Computed values

At the DFT-PBE level, rock salt yttrium monosulfide [Fm-3m] shows a unit cell volume of 169.0 Å³ and a number of atoms in the cell of 8.

According to DFT-r2SCAN, KTlCl2 [P4/mmm] has a volume of the conventional unit cell of 129.3 Å³ and a number of atoms in the cell of 4.